Compound, Symmetry, Method, Result
BaCaCoN2, P4/nmm, r2SCAN, density ρ 4.62 g/cm3; ΔE vs. competing phases 82 meV/atom; E_coh per atom 4.30 eV per atom
AlF₈InMg₂, "C2/m, no. 12", r2SCAN, ΔHf -3.40 eV per atom